{"formula": "Hf4Nb2Al3C3", "sg": "C2/c", "case": "neutral Hf vacancy (site 1 of 2), 24-atom cell", "xc": "optB88-vdW", "DOS near E_F (about ±0.4 eV) [states/eV per atom]": 0.453}
{"formula": "tetragonal Hf3Si2", "sg": "#127", "case": "cadmium-for-hafnium substitution (4-fold site), 16.7% Cd", "xc": "PBEsol", "DOS near E_F (about ±0.4 eV) [states/eV per atom]": 0.419}
{"formula": "tetragonal Co2PdSi2", "sg": "#127", "case": "bismuth-for-silicon substitution, 1 in 12", "xc": "optB88-vdW", "DOS near E_F (about ±0.4 eV) [states/eV per atom]": 0.554}
{"formula": "monoclinic NbHfPt2S8", "sg": "#12", "xc": "rev-vdW-DF2", "DOS near E_F (about ±0.4 eV) [states/eV per atom]": 0.244}
{"formula": "B2 nickel monoaluminide", "sg": "#221", "case": "niobium-for-nickel substitution, 1 in 16", "xc": "vdW-DF-cx", "DOS near E_F (about ±0.4 eV) [states/eV per atom]": 0.517}
{"formula": "tetragonal CrHfCN", "sg": "#119", "case": "1 + 1 superlattice", "xc": "LDA", "DOS near E_F (about ±0.4 eV) [states/eV per atom]": 0.550, "degree of spin polarisation around E_F [%]": 35.87, "largest single-site spin moment (m_max) [μ_B]": 2.014, "magnetocrystalline anisotropy per atom (positive favours an easy axis over an easy plane) [meV per atom]": -0.028, "magnetocrystalline anisotropy energy per unit volume (positive values favor an easy axis) [MJ/m³]": -0.452, "μ_orb of the most magnetic element [μ_B]": -0.013}
{"formula": "tetragonal Zr4RhFe", "sg": "#97", "xc": "LDA", "DOS near E_F (about ±0.4 eV) [states/eV per atom]": 1.148}
{"formula": "L12 Fe3Ge", "case": "rhenium-for-iron substitution, 16.7% Re", "xc": "PBEsol", "DOS near E_F (about ±0.4 eV) [states/eV per atom]": 0.842, "degree of spin polarisation around E_F [%]": -24.32, "cell spin magnetic moment [μ_B]": 12.51, "largest single-site spin moment (m_max) [μ_B]": 2.524}
{"formula": "orthorhombic WAlO4", "sg": "#47", "xc": "optPBE-vdW", "DOS near E_F (about ±0.4 eV) [states/eV per atom]": 0.207}
{"formula": "PtPdGe4", "sg": "R-3m", "xc": "PBEsol", "DOS near E_F (about ±0.4 eV) [states/eV per atom]": 0.412}
{"formula": "tetragonal PtMn2Ni2", "sg": "#83", "case": "1 + 1 superlattice", "xc": "PBEsol+SOC", "DOS near E_F (about ±0.4 eV) [states/eV per atom]": 0.885, "largest single-site spin moment (m_max) [μ_B]": 3.469, "maximum absolute local orbital moment [μ_B]": 0.040}
{"formula": "tetragonal Zr8C4O", "sg": "#115", "case": "neutral native oxygen interstitial, 26-atom cell", "xc": "LDA", "DOS near E_F (about ±0.4 eV) [states/eV per atom]": 0.515}
{"formula": "monoclinic TiVRh", "sg": "#13", "case": "at 20 GPa", "xc": "PBEsol", "DOS near E_F (about ±0.4 eV) [states/eV per atom]": 0.938}
{"formula": "trigonal Pt2In3", "sg": "#164", "case": "silver-for-platinum substitution, 16.7% Ag", "xc": "AM05", "DOS near E_F (about ±0.4 eV) [states/eV per atom]": 0.260}
{"formula": "rhombohedral TiCuAl2", "sg": "#166", "case": "nickel-for-copper substitution (next to 6 Cu and 6 Ti), 1 in 8", "xc": "HSE06", "remark": "doubtful: the average over energy may be far from the value at the Fermi level itself, and can even change the other way", "DOS near E_F (about ±0.4 eV) [states/eV per atom]": 0.562}
{"formula": "Sn5S6Te4", "sg": "P3m1", "case": "+0.8% biaxial strain in the (0001) plane", "xc": "TM", "DOS near E_F (about ±0.4 eV) [states/eV per atom]": 0.257}
{"formula": "Pd6Cu2B", "sg": "Fm-3m", "case": "Ag substituting for Pd, 1 in 24", "xc": "HISS", "remark": "doubtful", "DOS near E_F (about ±0.4 eV) [states/eV per atom]": 0.239}
{"formula": "tetragonal CaMnRuSi2", "sg": "#119", "case": "spins up-up-down", "xc": "HSE06", "DOS near E_F (about ±0.4 eV) [states/eV per atom]": 0.365, "degree of spin polarisation around E_F [%]": -1.07, "largest single-site spin moment (m_max) [μ_B]": 3.464}
{"formula": "tetragonal zirconium monosulfide (ZrS)", "sg": "#129", "case": "nitrogen-for-sulfur substitution, 1 in 16", "xc": "PBEsol", "DOS near E_F (about ±0.4 eV) [states/eV per atom]": 0.518}
{"formula": "monoclinic Sc3Cu2Al7", "sg": "#12", "case": "silicon-for-aluminum substitution (6-fold site), 1 in 21", "xc": "LDA", "DOS near E_F (about ±0.4 eV) [states/eV per atom]": 0.397}
{"formula": "orthorhombic Ba2Cu2AsSb", "sg": "#51", "xc": "rMS-RPBEl", "DOS near E_F (about ±0.4 eV) [states/eV per atom]": 0.184}
{"formula": "Ti2Ta3Ge3", "sg": "P63/mcm", "case": "neutral Ti vacancy, 32-atom cell", "xc": "PBEsol", "DOS near E_F (about ±0.4 eV) [states/eV per atom]": 0.803}
{"formula": "V2Fe3Si", "sg": "P63/mmc", "xc": "r2SCAN", "DOS near E_F (about ±0.4 eV) [states/eV per atom]": 0.731, "degree of spin polarisation around E_F [%]": 37.41, "largest single-site spin moment (m_max) [μ_B]": 2.040}
{"formula": "orthorhombic Hf4CoNi3Si4", "sg": "#25", "xc": "r2SCAN", "DOS near E_F (about ±0.4 eV) [states/eV per atom]": 0.434}